According to r²SCAN, Ba3YZr2O9 (P-3m1, #164) has a density of states at the Fermi energy of 0.38 per eV per atom.
At the r²SCAN+rVV10 level, Rb5GaAs2 (R-3m, #166) shows a density of states at the Fermi energy of 0.34 per eV per atom.
According to r²SCAN, La3Pt8Ga (R3m, #160) has a density of states at the Fermi energy of 0.61 per eV per atom.
According to r²SCAN, Li6HgSn (R-3m, #166) has a density of states at the Fermi energy of 0.32 per eV per atom.